ZnCd3Ge2Pb2As8 (C2) by PBEsol => volume of the unit cell 843.8 Å³, number of formula units Z 2
Y3Co (#62) by r2SCAN => volume of the unit cell (16 atoms) 422.6 Å³, volume per atom 26.41 Å³
SnCSi2O8 (P3) by PBE => volume of the unit cell 183.5 Å³, number of atoms in the cell 12, volume per atom 15.29 Å³
PbI2 (Pnma) by r2SCAN+rVV10 => volume of the unit cell 519.4 Å³, number of formula units Z 4